compound; space group; system; theory; result
TcK2Br2F4; C2/m; -; r²SCAN; hole eff. mass (b direction) 5.0 m0
BiGa4In; F-43m; -; r²SCAN; mass per unit volume 7.60 g cm⁻³
Ba2NiO4; I4/mmm; (001) surface, ending in BaO over NiO2; r²SCAN; sphere-integrated magnetic moment of the topmost nickel atoms 0.68 Bohr magnetons
LaPd4As3; P4/mmm; -; r²SCAN; "Vzz(La) -0.22 ×10²¹ V/m²; asymmetry parameter of the electric field gradient at La 0.00; La NQCC (absolute value) 1.09 MHz; highest-frequency La NQR line 0.234 MHz"
Cs3Al3OSe4S; P-1; -; r²SCAN; "mass per unit volume 3.57 g cm⁻³; cohesive energy Ec 4.02 eV per atom"
ZrHf5N6; C2/m; -; r²SCAN; "Bader partial charge averaged over Hf sites 2.05 e; Bader partial charge averaged over Zr sites 1.83 e; Bader partial charge averaged over N sites -2.02 e"
ScSBr; Pmmn; -; r²SCAN+SOC; "valence-band spin-orbit splitting ΔSO 0.24 eV; spin splitting ΔEVB 0.00 meV; coefficient α of the SOC-induced valence-band spin splitting 0.00 eV Å; CB spin splitting 0.00 meV; coefficient α of the linear-in-k spin splitting in the conduction band 0.00 eV Å"
LaSr2Te3 (10-10) surface; P-3m1; 11.9 Å film; HSE; density of states within about 0.2 eV of the Fermi energy 0.458 states/eV per atom